DFT results

At the PBEsol level, SnHg₂ZnS₄ (space group I4̄2m, no. 121) shows a mean electron mass of 0.48 electron masses.
At the LMBJ level, Ba₂AlTaO₆ (space group Fm3̄m, no. 225) shows a mean electron mass of 1.09 electron masses.
According to r2SCAN+rVV10, KBN₂H₆ (space group P2₁, no. 4) has a mean electron mass of 1.30 electron masses.
At the r2SCAN+rVV10 level, CaAt2 (space group P-3m1) (+1% biaxial strain in the (0001) plane) shows a mean electron mass of 0.21 electron masses.